Simulation summary

La$_2$Pd$_4$GaGe$_3$ (space group P$\bar{4}$m2), (112) slab by RPBE (remark: on (112), S next to La, H to La and Pd) => RPBE energy barrier for H$_2$S dissociation from the molecularly adsorbed state 0.17 eV, H$_2$S dissociation TS energy (RPBE) -0.162 eV